compound  symmetry  functional  volume per atom [A^3/atom]
Pd4PtAu  P4/mmm  DFT-r2SCAN  15
LiSrN  P4_2/mmc  PET-OMat-S (machine-learned potential)  18